Simulation summary

crystal & space group & theory & net magnetic moment [μB per formula unit] \\
\hline
FeSb2O4 & P42/mbc, #135 & r²SCAN+U & 0.00 \\
PbThO3 & P21/m, #11 & r2SCAN meta-GGA & 0.00 \\